DFT results

r2SCAN predicts that VCr2C (space group Cmcm, No. 63) has a cell volume V (Z = 4) of 157.8 Å³.